DFT results

Crystal & Symmetry & Functional & Result \\
\hline
InHfSbO6 & P-31c & r2SCAN & mean on-site interatomic force constant (IFC) for In 198 N/m; mean on-site interatomic force constant (IFC) for Hf 371 N/m; mean on-site interatomic force constant (IFC) for Sb 587 N/m; mean on-site interatomic force constant (IFC) for O 222 N/m \\
tetragonal Ba2CoGe2O7 & P-421m, #113 & r2SCAN+U & mean on-site interatomic force constant (IFC) for Ba 99 N/m; mean on-site interatomic force constant (IFC) for Co 195 N/m; mean on-site interatomic force constant (IFC) for Ge 579 N/m; mean on-site interatomic force constant (IFC) for O 224 N/m \\
monoclinic PbCdOCl2 & P21/c, #14 & r2SCAN & mean on-site interatomic force constant (IFC) for Pb 109 N/m; mean on-site interatomic force constant (IFC) for Cd 119 N/m; mean on-site interatomic force constant (IFC) for O 148 N/m; mean on-site interatomic force constant (IFC) for Cl 52 N/m \\
CdI2-type MgI2 & P-3m1, #164 & r2SCAN+rVV10 & mean on-site interatomic force constant (IFC) for Mg 57 N/m; mean on-site interatomic force constant (IFC) for I 57 N/m \\
orthorhombic TiSe & Pnma, #62 & r2SCAN & mean on-site interatomic force constant (IFC) for Ti 141 N/m; mean on-site interatomic force constant (IFC) for Se 153 N/m \\
HfVGe & P4/nmm & r2SCAN & mean on-site interatomic force constant (IFC) for Hf 193 N/m; mean on-site interatomic force constant (IFC) for V 187 N/m; mean on-site interatomic force constant (IFC) for Ge 205 N/m \\
Al2BiAs & I-42d & r2SCAN+rVV10 & mean on-site interatomic force constant (IFC) for Al 136 N/m; mean on-site interatomic force constant (IFC) for Bi 140 N/m; mean on-site interatomic force constant (IFC) for As 160 N/m \\
tetragonal Ag2MgSiS4 & I-42m, #121 & r2SCAN & mean on-site interatomic force constant (IFC) for Ag 48 N/m; mean on-site interatomic force constant (IFC) for Mg 95 N/m; mean on-site interatomic force constant (IFC) for Si 284 N/m; mean on-site interatomic force constant (IFC) for S 152 N/m \\